DFT results

CaZnO2 (P3121), electrons | HSE06 with spin–orbit coupling | Seebeck coefficient at 900 K and a carrier concentration of 1e+18 cm⁻³ -518 μV K⁻¹ | Seebeck coefficient at 900 K and a carrier concentration of 1e+19 cm⁻³ -322 μV K⁻¹ | Seebeck coefficient at 900 K and a carrier concentration of 1e+20 cm⁻³ -143 μV K⁻¹
SrBiS2F (P4/nmm), holes | r2SCAN with spin–orbit coupling (remark: The undoped crystal's own electrons and holes change the coefficient by 10 μV/K or more up to 10¹⁸ per cm³ at 600 K and up to 10¹⁹ at 900 K, and the second set's often at heavier doping and lower temperature too. Those values, of which some even have their sign reversed, hang on the gap, and on giving electrons and holes the same relaxation time. r2SCAN usually makes a gap too narrow. HSE06 gives these bands a gap of 0.70 eV) | Seebeck coefficient at 900 K and a carrier concentration of 1e+18 cm⁻³ -90 μV K⁻¹ | Seebeck coefficient at 900 K and a carrier concentration of 1e+19 cm⁻³ 154 μV K⁻¹ | Seebeck coefficient at 900 K and a carrier concentration of 1e+20 cm⁻³ 215 μV K⁻¹ | Seebeck coefficient at 900 K and a carrier concentration of 1e+21 cm⁻³ 81 μV K⁻¹
BaNbVO₆ (P3, no. 143), hole carriers | r2SCAN with spin–orbit coupling | Seebeck coefficient at 900 K and a carrier concentration of 1e+18 cm⁻³ 842 μV K⁻¹ | Seebeck coefficient at 900 K and a carrier concentration of 1e+19 cm⁻³ 644 μV K⁻¹ | Seebeck coefficient at 900 K and a carrier concentration of 1e+20 cm⁻³ 446 μV K⁻¹ | Seebeck coefficient at 900 K and a carrier concentration of 1e+21 cm⁻³ 256 μV K⁻¹
Cu₂CdSnSe₃S (Cm, no. 8), conduction-band electrons | HSE06 with spin–orbit coupling | Seebeck coefficient at 900 K and a carrier concentration of 1e+18 cm⁻³ -339 μV K⁻¹ | Seebeck coefficient at 900 K and a carrier concentration of 1e+19 cm⁻³ -184 μV K⁻¹ | Seebeck coefficient at 900 K and a carrier concentration of 1e+20 cm⁻³ -82 μV K⁻¹
ZrSe₅ (Cmcm, no. 63), hole carriers | r2SCAN with spin–orbit coupling (remark: The undoped crystal's own electrons and holes change the coefficient by 10 μV/K or more up to 10¹⁸ per cm³ at 300 K, up to 10¹⁹ at 600 K and up to 10²⁰ at 900 K, and the second set's often at heavier doping and lower temperature too. Those values, of which some even have their sign reversed, hang on the gap, and on giving electrons and holes the same relaxation time. r2SCAN usually makes a gap too narrow. HSE06 gives these bands a gap of 0.19 eV) | Seebeck coefficient at 900 K and a carrier concentration of 1e+18 cm⁻³ -30 μV K⁻¹ | Seebeck coefficient at 900 K and a carrier concentration of 1e+19 cm⁻³ 4 μV K⁻¹ | Seebeck coefficient at 900 K and a carrier concentration of 1e+20 cm⁻³ 119 μV K⁻¹ | Seebeck coefficient at 900 K and a carrier concentration of 1e+21 cm⁻³ 65 μV K⁻¹
half-Heusler TiRhBi, hole carriers | r2SCAN with spin–orbit coupling (remark: The undoped crystal's own electrons and holes change the coefficient by 10 μV/K or more up to 10¹⁹ per cm³ at 900 K, and the second set's often at heavier doping and lower temperature too. Those values hang on the gap, and on giving electrons and holes the same relaxation time) | Seebeck coefficient at 900 K and a carrier concentration of 1e+18 cm⁻³ 305 μV K⁻¹ | Seebeck coefficient at 900 K and a carrier concentration of 1e+19 cm⁻³ 497 μV K⁻¹ | Seebeck coefficient at 900 K and a carrier concentration of 1e+20 cm⁻³ 366 μV K⁻¹ | Seebeck coefficient at 900 K and a carrier concentration of 1e+21 cm⁻³ 191 μV K⁻¹
K₃VO₃S (P2₁/m, no. 11), conduction-band electrons | HSE06 with spin–orbit coupling (remark: The electrons are so heavy that they may hop rather than move in bands, which the calculation assumes) | Seebeck coefficient at 900 K and a carrier concentration of 1e+18 cm⁻³ -823 μV K⁻¹ | Seebeck coefficient at 900 K and a carrier concentration of 1e+19 cm⁻³ -625 μV K⁻¹ | Seebeck coefficient at 900 K and a carrier concentration of 1e+20 cm⁻³ -426 μV K⁻¹ | Seebeck coefficient at 900 K and a carrier concentration of 1e+21 cm⁻³ -227 μV K⁻¹
Li2PdF6 (P42/mnm), holes | r2SCAN with spin–orbit coupling (remark: The holes are so heavy that they may hop rather than move in bands, which the calculation assumes) | Seebeck coefficient at 900 K and a carrier concentration of 1e+18 cm⁻³ 858 μV K⁻¹ | Seebeck coefficient at 900 K and a carrier concentration of 1e+19 cm⁻³ 660 μV K⁻¹ | Seebeck coefficient at 900 K and a carrier concentration of 1e+20 cm⁻³ 462 μV K⁻¹ | Seebeck coefficient at 900 K and a carrier concentration of 1e+21 cm⁻³ 262 μV K⁻¹